At the r2SCAN+rVV10 level, Ca4HgCl8 in C2/m shows a hole mass (along b) of 0.70 m_e.

At the r2SCAN+rVV10 level, WOBr4 in I4/m shows a hole mass (in the ab plane) of 1.5 m_e and a hole mass (along c) of 1.2 m_e.

According to r2SCAN+rVV10, K2SrCeTe4 in P2/m has a hole mass (along b) of 0.63 m_e, a hole mass (at 10° from the normal to the bc plane) of 1.3 m_e and a hole mass (at 10° from c) of 4.0 m_e.

According to r2SCAN+U, MgV2O4 in I41/a has a hole mass (in the ab plane) of 4.0 m_e and a hole mass (along c) of 13 m_e.

According to r2SCAN, kyawthuite (BiSbO4) in C2/c has a hole mass (at 3° from the normal to the bc plane) of 0.56 m_e, a hole mass (at 3° from c) of 1.2 m_e and a hole mass (along b) of 2.1 m_e.

At the r2SCAN level, Sr3ZnPdO6 in R-3c shows a hole mass (in the ab plane) of 4.4 m_e and a hole mass (along c) of 1.3 m_e.

According to r2SCAN+rVV10, Ca2HgBr6 in C2/m has a hole mass (at 16° from c) of 1.1 m_e, a hole mass (at 16° from the normal to the bc plane) of 1.9 m_e and a hole mass (along b) of 2.0 m_e.

At the r2SCAN level, Li2Rh2US6 in C2/m shows a hole mass (along b) of 7.1 m_e, a hole mass (at 4° from the normal to the bc plane) of 13 m_e and a hole mass (at 4° from c) of 22 m_e.

According to r2SCAN+rVV10, NaNbOCl4 in C2 has a hole mass (at 8° from c) of 1.2 m_e, a hole mass (at 8° from the normal to the bc plane) of 12 m_e and a hole mass (along b) of 34 m_e.

At the r2SCAN+rVV10 level, Cs5Cu3I2Cl6 in Cmcm shows a hole mass (along c) of 2.4 m_e.

According to r2SCAN+U, Mn2PtO6 in P321 has a hole mass (in the ab plane) of 6.5 m_e and a hole mass (along c) of 5.5 m_e.

According to r2SCAN+rVV10, Ac4N2Te2S in C2/m has a hole mass (at 2° from the normal to the bc plane) of 0.33 m_e, a hole mass (at 2° from c) of 0.97 m_e and a hole mass (along b) of 4.4 m_e.